First-principles data

We ran DFT-LDA on RbLiI$_2$ (Cmcm) and found that its formation enthalpy is -1.64 eV per atom.
When Tl$_2$CoF$_4$ (C2/m) is calculated with r²SCAN+U, the formation enthalpy is -2.12 eV per atom.
When Nb4MoAl (P4/mmm) is calculated with DFT-LDA, the formation enthalpy is -0.12 eV per atom.
When Nb$_5$Te$_4$ (I4/m) is calculated with r²SCAN+rVV10, the formation enthalpy is -0.46 eV per atom.